Task: estimate the MACE-MPA-0 (machine-learned potential) result for CrRu2Sn (Fm-3m) (remark: not the ground state).
Answer: volume of the conventional unit cell 243.2 Å³, number of atoms in the cell 16 and volume per atom 15.20 Å³

Q: What does DFT-r2SCAN give for Cu2ZnSnS3Se (Cc)?
A: The volume of the unit cell (32 atoms) is 664.4 Å³.

Q: What does DFT-r2SCAN give for Ba4MgAg3 (Pmm2)?
A: The cell volume V is 307.7 Å³ and the number of formula units Z is 1.

Q: What does r2SCAN+rVV10 give for BiOI (R-3m)?
A: The cell volume (hexagonal axes, 18 atoms) is 457.4 Å³ and the volume per atom is 25.41 Å³.

Q: What does DFT (LDA) give for Pb2SSe (P4/nmm)?
A: The conventional cell volume (8 atoms) is 206.2 Å³ and the volume per atom is 25.77 Å³.

Q: What does SCAN give for TaWCr2P4 (Amm2)?
A: The cell volume is 216.0 Å³, the number of atoms in the cell is 16 and the volume per atom is 13.50 Å³.

Task: estimate the PBEsol+D3(BJ) result for InGaSSe (P3m1).
Answer: volume of the unit cell 94.29 Å³, number of atoms in the cell 4 and volume per atom 23.57 Å³

Task: estimate the SOGGA result for WVN (P3m1).
Answer: unit cell volume 33.49 Å³ and number of atoms in the cell 3